Calculated properties

[r²SCAN] Hf2 O6 Sr1 Zn1 (R3): unit cell volume (hexagonal axes, 30 atoms) = 381.3 Å³
[r2SCAN+rVV10] Al1 Cs1 S2 (C2/c): unit cell volume = 481.0 Å³, number of atoms in the cell = 16
[r2SCAN+rVV10] Pb5Sb2OTe (P4/mmm): unit cell volume = 268.8 Å³, number of formula units Z = 1
[HSE06] Ag2 Mg1 O4 Si1 (I4̄): unit cell volume (Z = 2) = 209.1 Å³
[GGA-PBEsol] Hf1 N2 Ti1 (P3m1): unit cell volume = 124.4 Å³, number of formula units Z = 3
[r²SCAN] La1 O6 Ta1 Ti1 (P321): unit cell volume (Z = 3) = 350.5 Å³, volume per atom = 12.98 Å³
[r2SCAN+rVV10] Cs2 Hg3 Te4 (P4₂/mbc): unit cell volume (Z = 4) = 1428 Å³, volume per atom = 39.67 Å³
[vdW-DF2] Ge1 O8 Zr3 (C2/m): unit cell volume (24 atoms) = 310.7 Å³, volume per atom = 12.95 Å³